cadmium tin oxide (Cd2SnO4) (Pbam, No. 55) by RPBE => unit cell volume 191.0 Å³, number of formula units Z 2
barium yttrium magnesium oxide (BaY2MgO5) (Immm, No. 71) by DFT (r2SCAN) => unit cell volume 247.5 Å³, number of formula units Z 2
Ba4Zn3CdO4Se4 (Pm) by MACE-MPA-0 (machine-learned potential) => unit cell volume 379.9 Å³, number of atoms in the cell 16
sodium technetium oxide (Na2TcO2) (C2/m, No. 12) by DFT (r2SCAN) => unit cell volume 270.4 Å³, number of atoms in the cell 20, volume per atom 13.52 Å³